First-principles data

Within GGA-PBE, tetragonal LiBaTeF in P4/nmm, No. 129 is found to have a unit cell volume (8 atoms) of 202.4 Å³.

triclinic PdIn₇V₇O₃₂S in P1, No. 1 was studied in GGA-PBEsol, where its unit cell volume equals 645.6 Å³, its number of formula units Z equals 1 and its volume per atom equals 13.45 Å³.

cubic rubidium mercury fluoride Rb₂HgF₆ in Fm-3m, No. 225 was studied in MS-PBEl, where its unit cell volume equals 744.4 Å³, its number of formula units Z equals 4 and its volume per atom equals 20.68 Å³.

Within r2SCAN+rVV10, orthorhombic scandium rhodium carbide Sc₃RhC₄ in Immm, No. 71 is found to have a cell volume (Z = 2) of 184.2 Å³.

Within GGA-PBE, cubic ZnCNi₃ in Pm-3m, No. 221 is found to have a unit-cell volume (Z = 1) of 53.74 Å³ and a volume per atom of 10.75 Å³.

Li2P2S6 in C2/m was studied in r2SCAN+D4, where its unit-cell volume equals 410.8 Å³ and its number of atoms in the cell equals 20.

Within rev-vdW-DF2, zincblende SiSn is found to have a cell volume of 225.2 Å³ and a number of atoms in the cell of 8.

tetragonal cesium nickel arsenide Cs₂NiAs₂ in I4/mmm, No. 139 was studied in r2SCAN meta-GGA, where its unit cell volume equals 1500 Å³ and its number of formula units Z equals 8.